First-principles data

* cubic Sr₁₂Ag₆In intermetallic (Im-3): r2SCAN plasma frequency 1.80 eV, r.m.s. Fermi speed 2.43 ×10⁵ m/s, electrical resistivity times electron MFP 39.7 ×10⁻¹⁶ Ω m²
* Rb3In2Bi3 (Cmcm): r2SCAN+rVV10 plasma frequency 0.46 eV, r.m.s. Fermi speed 2.61 ×10⁵ m/s, electrical resistivity times electron MFP 683 ×10⁻¹⁶ Ω m², lowest free-carrier plasma energy 0.29 eV, plasma frequency along the direction where it is highest 0.58 eV, best-axis ρλ 435 ×10⁻¹⁶ Ω m²
* tetragonal PdAuGa₄ intermetallic (P4/mmm): r2SCAN plasma frequency 7.60 eV, r.m.s. Fermi speed 11.1 ×10⁵ m/s, electrical resistivity times electron MFP 9.84 ×10⁻¹⁶ Ω m², lowest free-carrier plasma energy 7.33 eV, plasma frequency along the direction where it is highest 7.74 eV, best-axis ρλ 9.44 ×10⁻¹⁶ Ω m²
* tetragonal BaAg₂In₆ intermetallic (P4/mmm): r2SCAN plasma frequency 5.30 eV, r.m.s. Fermi speed 9.45 ×10⁵ m/s, electrical resistivity times electron MFP 17.7 ×10⁻¹⁶ Ω m², lowest free-carrier plasma energy 3.51 eV, plasma frequency along the direction where it is highest 6.00 eV, best-axis ρλ 14.4 ×10⁻¹⁶ Ω m²